Au8Cu7Mo (Cmmm, no. 65), far pair | HSE (remark: doubtful: it includes the strain energy of another functional's geometry) | interaction energy of the pair (negative for attraction): -0.284 eV
NbGa5Se9 (P1), close pair | GGA-PBEsol | interaction energy of the pair (negative for attraction): -1.594 eV